rhombohedral Ca<sub>2</sub>Pt<sub>3</sub>O<sub>8</sub>(0001) on cubic rubidium manganese fluoride (111); r²SCAN+rVV10; work of separation W<sub>sep</sub> 1.53 J/m2; d<sub>min</sub> (film–substrate) 2.19 angstrom; interface dipole barrier -3.34 eV